Calculated properties

Task: estimate the MACE-MPA-0+D3(BJ) (machine-learned potential) result for half-Heusler GaLiSi.
Answer: cell volume V (12 atoms) 193.2 Å³

Task: estimate the SG4 result for CrRh2 (P63/mmc).
Answer: cell volume V (6 atoms) 76.93 Å³

Task: estimate the r2SCAN+U result for rhombohedral TiFe7O12 (R-3m).
Answer: cell volume V (hexagonal axes, 120 atoms) 1300 Å³

Task: estimate the EAM (force field) result for trigonal Co3FeAl2 (P-3m1).
Answer: cell volume V (6 atoms) 74.42 Å³

Q: What does r2SCAN+rVV10 give for zincospiroffite (Zn2Te3O8)?
A: The cell volume V is 748.3 Å³, the number of atoms in the cell is 52 and the volume per atom is 14.39 Å³.

Task: estimate the r2SCAN meta-GGA result for orthorhombic RuPtZr2Si2 (Pmn21).
Answer: cell volume V (Z = 2) 194.4 Å³

Task: estimate the r2SCAN+D3(BJ) result for rhombohedral YBr3 (R-3).
Answer: cell volume V (hexagonal axes, Z = 6) 832.3 Å³

Task: estimate the DFT (PBEsol) result for trigonal Al2W3TiC2 (P3m1).
Answer: cell volume V 104.8 Å³ and number of formula units Z 1

Q: What does DFT (PBEsol) give for hexagonal AlMnCrC (P63mc)?
A: The cell volume V is 86.24 Å³ and the number of atoms in the cell is 8.

Q: What does rVV10 give for rocksalt CrN?
A: The cell volume V (Z = 4) is 71.84 Å³ and the volume per atom is 8.980 Å³.

Task: estimate the DFT (PBE) result for cubic Be4TeO7 (F-43m).
Answer: cell volume V (48 atoms) 449.3 Å³ and volume per atom 9.360 Å³

Task: estimate the r2SCAN meta-GGA result for monoclinic Sn2GeRuS4 (Cc).
Answer: cell volume V 694.7 Å³ and number of atoms in the cell 32

Q: What does DFT (PBEsol) give for tetragonal Zn2Cu9Fe (P4/mmm)?
A: The cell volume V (Z = 1) is 141.0 Å³.

Task: estimate the DFT (PBEsol) result for hcp Hf (P63/mmc).
Answer: cell volume V 43.36 Å³ and number of atoms in the cell 2

Q: What does r2SCAN meta-GGA give for monoclinic AlCa2GeP (P21/m)?
A: The cell volume V is 237.6 Å³ and the number of formula units Z is 2.

Task: estimate the r2SCAN meta-GGA result for CaHfSiO5 (C2/c).
Answer: cell volume V 405.4 Å³ and number of formula units Z 4

Task: estimate the HSE06 hybrid DFT result for monoclinic TaNO (C2/m).
Answer: cell volume V (Z = 8) 321.1 Å³

Q: What does PBEsol+D3 give for CsNa2As (R-3m)?
A: The cell volume V (hexagonal axes) is 379.3 Å³ and the number of atoms in the cell is 12.

Task: estimate the GFN1-xTB (tight binding) result for Bi2Te3 (R-3m).
Answer: cell volume V (hexagonal axes) 453.4 Å³, number of formula units Z 3 and volume per atom 30.22 Å³

Q: What does DFT (PBEsol) give for Li2Cr3Ni9P7 (P-6)?
A: The cell volume V (21 atoms) is 240.7 Å³.

Q: What does r2SCAN+rVV10 give for TiWPtAl5 (Pmm2)?
A: The cell volume V is 120.1 Å³, the number of atoms in the cell is 8 and the volume per atom is 15.01 Å³.

Task: estimate the r2SCAN+SOC result for TiAl3-type Pd3Ta.
Answer: cell volume V 121.4 Å³, number of atoms in the cell 8 and volume per atom 15.18 Å³

Q: What does r2SCAN+rVV10 give for orthorhombic SnSr2S3Se (Ama2)?
A: The cell volume V is 775.2 Å³, the number of formula units Z is 4 and the volume per atom is 27.68 Å³.

Task: estimate the HSE06 hybrid DFT result for Cs3ClBr2 (P-3m1).
Answer: cell volume V 285.4 Å³ and number of atoms in the cell 6

Q: What does r2SCAN+rVV10 give for CsGeSbTe3 (P21/m)?
A: The cell volume V (Z = 2) is 454.9 Å³.

Q: What does PET-OMat-S (machine-learned potential) give for TaNbRu2 (P4mm)?
A: The cell volume V is 258.6 Å³, the number of formula units Z is 4 and the volume per atom is 16.16 Å³.

Task: estimate the r2SCAN meta-GGA result for rhombohedral Mo2Ti2Nb3 (R-3m).
Answer: cell volume V (hexagonal axes, 21 atoms) 354.4 Å³ and volume per atom 16.88 Å³

Task: estimate the CHGNet 0.3.0 (machine-learned potential) result for CdZrF6 (R-3).
Answer: cell volume V (hexagonal axes, Z = 3) 448.3 Å³ and volume per atom 18.68 Å³

Task: estimate the MACE-MPA-0 (machine-learned potential) result for cubic Co2LiS4 (Fd-3m).
Answer: cell volume V (Z = 8) 895.5 Å³

Q: What does DFT (PBEsol) give for Sc2InYN4 (P4/mmm)?
A: The cell volume V (8 atoms) is 99.26 Å³ and the volume per atom is 12.41 Å³.

Q: What does BEEF-vdW give for W4Rh (I4/mmm)?
A: The cell volume V is 159.7 Å³ and the number of atoms in the cell is 10.

Q: What does r2SCAN+rVV10 give for triclinic C18H15NO4 (P-1)?
A: The cell volume V is 677.2 Å³ and the number of atoms in the cell is 76.